At the PET-OMat-S (machine-learned potential) level, ordered Sn₀.₁₂₅Si₀.₈₇₅ (Cm) (under biaxial strain of +0.8% in the (001) plane) shows a lowest zone-center optical phonon frequency (negative if imaginary) of 72.76 1/cm.

At the r2SCAN+rVV10 with HSE06 band edges level, N on S's site in Ba3ThSe5S2 (Imm2) shows an E(0/+1) - E_VBM of 0.14 eV, an E_CBM - E(0/+1) of 2.34 eV, an E(-1/0) - E_VBM of 1.10 eV and an E_CBM - E(-1/0) of 1.38 eV.

According to HSE06 hybrid DFT, Ca₄MoO₁₆SeW₂ (P2) has a theoretical band gap Eg of 5.14 eV.

According to r2SCAN meta-GGA, Ag8Al2Sn (C2/m) has a theoretical band gap Eg of 0.00 eV.